Computed values

Within r2SCAN with HSE06 band edges, a missing arsenic atom (VAs) in CaAs$_2$O$_6$ (P-31m) is found to have a PL band width W(300 K) for electron capture by the 0 state of 0.90 eV. Within r2SCAN+rVV10 with HSE06 band edges, antisite indium on the bismuth sublattice (InBi) in BiIn$_2$GaS$_6$ (P2$_1$/m) (remark: further charges may be stable) is found to have a 300 K emission peak width (FWHM) for capture of a VBM hole by the -1 charge state of 0.37 eV. Ti on Si's site in HfSiO4 (I41/amd) was studied in DD-RSH-CAM (remark: further charges may be stable), where its 300 K emission peak width (FWHM) for capture of a VBM hole by the -1 charge state equals 0.85 eV. A nitrogen atom occupying an oxygen lattice site (NO) in scheelite-type hafnium germanate was studied in r2SCAN with HSE06 band edges (remark: further charges may be stable), where its PL band width W(300 K) for electron capture by the 0 state equals 0.69 eV. Within r2SCAN with HSE06 band edges, a cerium atom occupying a lithium lattice site (CeLi) in Cs$_3$LiTi$_7$O$_{16}$ (P1) (remark: further charges may be stable) is found to have a 300 K emission peak width (FWHM) for capture of a VBM hole by the +2 charge state of 0.59 eV. Within r2SCAN with HSE06 band edges, antisite phosphorus on the gallium sublattice (PGa) in Ga$_3$AlP$_4$ (P-43m) is found to have a PL band width W(300 K) for electron capture by the +2 state of 0.28 eV. N on O's site in CaSi2O5 (P-1) (site 2i at 0.48 0.28 0.12) was studied in r2SCAN with HSE06 band edges, where its PL band width W(300 K) for electron capture by the 0 state equals 0.88 eV. A silicon atom occupying a nitrogen lattice site (SiN) in wurtzite-derived Mg$_2$PN$_3$ (crystallographic site 8b, atomic coordinates (0.14, 0.2, 0.55)) was studied in r2SCAN with HSE06 band edges, where its 300 K emission peak width (FWHM) for capture of a VBM hole by the -1 charge state equals 0.57 eV. Within r2SCAN with HSE06 band edges, a missing tin atom (VSn) in rutile tin dioxide (P4$_2$/mnm) is found to have a PL band width W(300 K) for electron capture by the +1 state of 0.47 eV. A phosphorus atom occupying a selenium lattice site (PSe) in Rb$_2$Se$_2$ (P-62m) (2e Wyckoff site, (x, y, z) = (0, 0, 0.3)) was studied in r2SCAN+rVV10 with HSE06 band edges, where its 300 K emission peak width (FWHM) for capture of a VBM hole by the -1 charge state equals 0.40 eV. Within r2SCAN with HSE06 band edges, Mg vacancy in Ba3MgSb2O9 (P63/mmc) is found to have a PL band width W(300 K) for electron capture by the -1 state of 0.70 eV. Within r2SCAN with HSE06 band edges, a nitrogen atom occupying a selenium lattice site (NSe) in AgCuAl$_2$Se$_4$ (I-42m) (remark: further charges may be stable) is found to have a PL band width W(300 K) for electron capture by the 0 state of 0.24 eV. Within r2SCAN with HSE06 band edges, antisite silicon on the zinc sublattice (SiZn) in petedunnite (CaZnSi$_2$O$_6$) (remark: further charges may be stable) is found to have a 300 K emission peak width (FWHM) for capture of a VBM hole by the 0 charge state of 0.88 eV. Within r2SCAN with HSE06 band edges, a missing strontium atom (VSr) in CaFe2O4-type strontium scandate is found to have a PL band width W(300 K) for electron capture by the -1 state of 0.67 eV. Antisite antimony on the gallium sublattice (SbGa) in Ga$_2$SbAs (I-42d) was studied in r2SCAN+rVV10 with HSE06 band edges, where its 300 K emission peak width (FWHM) for capture of a VBM hole by the 0 charge state equals 0.25 eV. Within DD-RSH-CAM, a missing oxygen atom (VO) in SrBi$_2$O$_4$ (C2/m) (on the 4i (0.33, 0, 0.58) site) is found to have a 300 K emission peak width (FWHM) for capture of a VBM hole by the +1 charge state of 0.78 eV.